Computed values

When triclinic C4Zr5 [P-1] is calculated with r²SCAN, the unit cell volume (Z = 2) is 262.8 Å³ and the volume per atom is 14.60 Å³.

When CrB-type strontium monosilicide is calculated with PET-OMAD-S (machine-learned potential), the conventional cell volume is 213.7 Å³, the number of formula units Z is 4 and the volume per atom is 26.72 Å³.